ZnSiSbAs in I2₁2₁2₁ by DFT (PBEsol) -> conventional cell volume (16 atoms) 385.4 Å³, volume per atom 24.09 Å³
Y₂TaO₅ in P1̄ by r2SCAN meta-GGA -> unit cell volume (16 atoms) 227.4 Å³, volume per atom 14.21 Å³
NaSbTi₂O₆ in C2/m by MACE-MPA-0 (machine-learned potential) -> unit cell volume (Z = 2) 309.2 Å³, volume per atom 15.46 Å³
SrHg2SnO5 in P3m1 by PBE+D3(BJ) -> unit cell volume (9 atoms) 127.3 Å³, volume per atom 14.15 Å³